First-principles data

DFT (r2SCAN) gives ordered Mg0.4Cd0.6S (R3m) (under an applied pressure of 2 GPa) a minimum optical phonon frequency ω_min at the Γ point (imaginary modes negative) of 29.82 1/cm, a mean clamped-ion dielectric constant of 4.709, a directionally averaged long-wavelength refractive index of 2.170 and an extraordinary minus ordinary refractive index of -0.011. r2SCAN+D3(BJ) gives SnGeSSe3 (P21/m) (+4.5% (100) biaxial strain) a strain energy of 40.00 meV/atom and a ⟨σ∥⟩ (tension positive) of 5.559 GPa. DFT (r2SCAN) predicts that Co2RhS4 (Imma) has a Pugh ratio (K/G) of 1.85, a longitudinal speed of sound of 5.94 km/s, a transverse wave speed cT of 3.33 km/s, a Debye velocity of 3.71 km/s, a θD of 438 K and a minimum lattice thermal conductivity κ_min of 1.1 W/(m·K). DFT (r2SCAN) predicts that the (10-11) face of PuS (R-3m) (terminated by half a plane of Pu, with S beneath) has an outward relaxation of surface Pu atoms relative to the slab center of -0.11 angstrom. DFT (r2SCAN) predicts that HoV6Sn6 (P6/mmm) has an average partial charge on holmium by Bader partitioning of 1.44 e, an average partial charge on vanadium by Bader partitioning of 0.52 e and an average partial charge on tin by Bader partitioning of -0.76 e. hybrid DFT (HSE06) gives the (Ge_Si + Cl_i) complex in diamond cubic Si (Fd-3m) a (1+/0) charge transition level above the VBM of 1.08 eV and a (1+/0) charge transition level below the CBM of 0.06 eV. r2SCAN+rVV10 predicts that amorphous Al58B23Si19 oxide (remark: a learned potential made the glass) has an average BEC of Al of 2.75 e, an average BEC of B of 2.17 e, an average BEC of O of -1.69 e and an average BEC of Si of 3.18 e. r2SCAN + SOC predicts that mobile holes (h⁺) in GaCd2AgTe4 (I-42m) (remark: The undoped crystal's own electrons and holes change the coefficient by 10 μV/K or more up to 10¹⁸ per cm³ at 900 K, and the second set's often at heavier doping and lower temperature too. Those values hang on the gap, and on giving electrons and holes the same relaxation time. r2SCAN usually makes a gap too narrow. HSE06 gives these bands a gap of 1.18 eV) has a (PF/τ)_max (300 K) of 5.6 ×10¹⁰ W/(m K² s), a (PF/τ)_max (600 K) of 17 ×10¹⁰ W/(m K² s) and a (PF/τ)_max (900 K) of 30 ×10¹⁰ W/(m K² s).